First-principles data

## tetragonal V2FeRu (P4/mmm)
DFT-r2SCAN results
magnetic moment: 0.30 μB per atom

## triclinic C21H14O2Se (P1)
r2SCAN+rVV10 shifted to the HSE06 gap results
threshold energy for direct absorption of 1 per micrometer: 3.13 eV
theoretical absorption onset relative to the band gap: 0.03 eV
threshold energy for direct absorption of 10 per micrometer: 3.67 eV
direct contribution to the absorption coefficient at 589 nm: 0.00 per μm
ideal solar cell efficiency η (thickness L = 0.5 μm, direct absorption): 3.0 %

## C6H10N4O8S2Zn (P-1)
r2SCAN+rVV10 results
NN O–H separation: 0.97 angstrom
NN N–H separation: 1.02 angstrom
NN C–H separation: 1.08 angstrom
NN C–N separation: 1.33 angstrom
shortest C–C distance: 1.39 angstrom
NN O–S separation: 1.45 angstrom

## NaSrAs (P-62m)
r2SCAN+rVV10 results
Na RMS displacement per axis at 0 K: 0.067 angstrom
Sr RMS displacement per axis at 0 K: 0.045 angstrom
As RMS displacement per axis at 0 K: 0.045 angstrom